First-principles data

Li₅SbS₄Cl₂ (#38) | DFT-r2SCAN | magnitude of the Cl quadrupole coupling constant: 2.73 MHz | highest pure quadrupole resonance frequency of chlorine: 1.48 MHz
CaNi4Si6 (I-42m) | DFT-r2SCAN | magnitude of the Ni quadrupole coupling constant: 6.14 MHz | highest pure quadrupole resonance frequency of nickel: 3.36 MHz
Sr₂CuAgN (#123) | DFT-r2SCAN | magnitude of the N quadrupole coupling constant: 1.82 MHz | highest pure quadrupole resonance frequency of nitrogen: 1.36 MHz
C₇H₆ClNO (#14) | r2SCAN+rVV10 | magnitude of the N quadrupole coupling constant: 5.28 MHz | highest pure quadrupole resonance frequency of nitrogen: 4.81 MHz | Cl-site V_zz: 34.7 ×10²¹ V/m² | asymmetry parameter η of the Cl EFG tensor: 0.13 | magnitude of the Cl quadrupole coupling constant: 68.5 MHz | highest pure quadrupole resonance frequency of chlorine: 34.3 MHz
CaLa₂Zn (#123) | DFT-r2SCAN | magnitude of the La quadrupole coupling constant: 32.9 MHz | highest pure quadrupole resonance frequency of lanthanum: 7.04 MHz | Zn-site V_zz: 0.29 ×10²¹ V/m² | asymmetry parameter η of the Zn EFG tensor: 0.00 | magnitude of the Zn quadrupole coupling constant: 0.841 MHz | highest pure quadrupole resonance frequency of zinc: 0.252 MHz
La₂Pt₄BiSb₃ (#115) | DFT-r2SCAN | magnitude of the Bi quadrupole coupling constant: 340 MHz | highest pure quadrupole resonance frequency of bismuth: 56.7 MHz
InAlSe₂ (#15) | r2SCAN+rVV10 | magnitude of the Al quadrupole coupling constant: 1.95 MHz | highest pure quadrupole resonance frequency of aluminum: 0.585 MHz | Se-site V_zz: -7.48 ×10²¹ V/m² | asymmetry parameter η of the Se EFG tensor: 0.69
Ba₂Au₆GaBi (#12) | DFT-r2SCAN | magnitude of the Ga quadrupole coupling constant: 25.7 MHz | highest pure quadrupole resonance frequency of gallium: 13.6 MHz | Bi-site V_zz: 59.1 ×10²¹ V/m² | asymmetry parameter η of the Bi EFG tensor: 0.87 | magnitude of the Bi quadrupole coupling constant: 603 MHz | highest pure quadrupole resonance frequency of bismuth: 94.1 MHz
CuCoSe₆ (#2) | DFT-r2SCAN | magnitude of the Co quadrupole coupling constant: 22.3 MHz | highest pure quadrupole resonance frequency of cobalt: 4.54 MHz
Sr₂YbMoO₆ (#14) | r2SCAN+U | magnitude of the Mo quadrupole coupling constant: 4.37 MHz | highest pure quadrupole resonance frequency of molybdenum: 1.28 MHz
BaZrSe2S (P4/mmm) | r2SCAN+rVV10 | magnitude of the S quadrupole coupling constant: 0.620 MHz | highest pure quadrupole resonance frequency of sulfur: 0.310 MHz
BaAsTeO₆ (#149) | DFT-r2SCAN | magnitude of the O quadrupole coupling constant: 6.73 MHz | highest pure quadrupole resonance frequency of oxygen: 1.86 MHz